DFT-r2SCAN gives the (10-17) surface plane of B2InO6Sc (space group R-3, no. 148) (terminated by a half layer of InO2, with BO beneath) a shift of the outer In atoms toward the vacuum, relative to the slab midplane of -0.68 Å and a shift of the outer O atoms toward the vacuum, relative to the slab midplane of -0.06 Å.